Simulation summary

Fe3Al with Pt on 2 of 15 Fe sites / r2SCAN / relative volume of formation: -5.28 % / enthalpy of formation: -0.2924 eV/atom / energy relative to the lowest-energy decomposition products: 0.0353 eV/atom
Sr3Au4Al7 (C2/m, monoclinic) / r2SCAN / E_hull: 58 meV/atom / cohesive energy: 3.71 eV per atom / electronic density of states at the Fermi level N(E_F): 0.38 per eV per atom / bare electronic specific heat coefficient γ: 12.6 mJ/(mol K²) / volumetric mass density: 7.01 g/cc / formation enthalpy with spin-orbit coupling: -0.576 eV per atom